At the r2SCAN+U level, NiMgLa₂O₆ (R-3, no. 148) shows a crystallographic density D_x of 6.65 g/cm3 and an energy relative to competing phases of -9 meV per atom.
At the SevenNet-0 (machine-learned potential) level, Sr2BaAl (P4mm) shows a cell volume per atom of 45.1 Å³ per atom.
At the r2SCAN+rVV10 level, P42/n Hf3Ge(100) on Pm-3m SrTiO3(100) (remark: this method failed a lab check: work of separation) shows a work of interfacial separation of 3.06 J/m^2.
According to r2SCAN meta-GGA, titanyl sulfate (TiO(SO₄)) (C2/c, no. 15) (remark: has imaginary modes) has a high-frequency dielectric constant ε_∞ of 3.92, a refraction index of 1.98, a linear birefringence of 0.278, a normal-incidence reflectance below the band gap of 0.108, an α_el of 9.90 Å³ per formula unit and a highest longitudinal-optic (LO) polar mode frequency of 1326 cm⁻¹.